## W3Mo (Immm), (010) surface, 6.7 Å film
PBE results
remark: doubtful: it includes the strain energy of another functional's geometry
surface energy γ: 3.37 J/m2

## AuInCl6 (C2), (10-1) surface
r²SCAN+rVV10 results
surface energy γ: 0.21 J/m2